First-principles data

When Y(CO3)F (yttrium fluorocarbonate) in P-62m, No. 189 is calculated with r2SCAN, the powder SHG coefficient is 0.40 pm/V, the largest nonlinear optical coefficient d with fundamental and second harmonic polarised in the same direction is 0.58 pm/V and the Miller δ is 0.045 pm/V.